| Formula | Space group | System | Method | Remark | Result |
|---|---|---|---|---|---|
| K3AgCu2F9 | P-1 | - | r²SCAN+U | - | largest spin magnetic moment in an atom-centered sphere 0.80 μ_B |
| CoNi2Si6 | Immm | - | r2SCAN meta-GGA | - | atomic volume 13 Å³/atom |
| C14H14N2O | P-1 | - | r²SCAN+rVV10 | - | C44 6.9 GPa; C55 4.0 GPa; C66 9.4 GPa; C14 1.1 GPa; C15 0.5 GPa; C16 0.5 GPa |
| Mg2RhIrO8 | Cmmm | at 300 kelvin | r2SCAN meta-GGA | - | 50% thermal conductivity accumulation frequency at 100 nm grain size 126 1/cm; 90% thermal conductivity accumulation frequency at 100 nm grain size 246 1/cm |
| Ba3Zn5 | P63/mmc | - | r2SCAN meta-GGA | - | width of the hyperbolic region 0.00 eV; average interband contribution to Im(ε) in the 800–2500 nm range 33 |
| GaAlP2 | I-42d | gallium on the aluminum site, under the most favorable growth conditions for the defect | r²SCAN with HSE06 band edges | - | E_f(q = 0, E_F = E_VBM) 0.01 eV |
| Mg2Cu2Al3 | C2/m | - | r2SCAN meta-GGA | - | shear modulus 50.9 GPa; Young's modulus of elasticity 127 GPa; transverse contraction ratio 0.25; D_calc 3.75 g/cm³; bulk modulus under hydrostatic loading 82.8 GPa; universal anisotropy index (5G_V/G_R + K_V/K_R − 6) 0.63 |
| AlCl3 | C2/m | (110) surface, ending in Cl over Al | r²SCAN+rVV10 | - | surface formation energy 0.3 J m-2 |
| inverse spinel MgIn2O4 | P4122 | (210) facet, half a layer of Mg2O4 termination above MgIn3O4, from the bulk band edges | r2SCAN meta-GGA | - | surface electron affinity χ 4.7 eV |
| Pd2Si contact on 6H-SiC(000-1) | - | - | r²SCAN with HSE06 band edges | this method failed its lab check | Schottky barrier Φ_n 0.79 eV; Schottky barrier Φ_p 2.12 eV |
| Sr3V5S11 | C2/c | - | r2SCAN meta-GGA | - | magnetization M 0.4 Bohr magnetons per atom |
| Sr2NiRhO6 | Fm-3m | - | r²SCAN+U | - | D_calc 5.98 g/cm³ |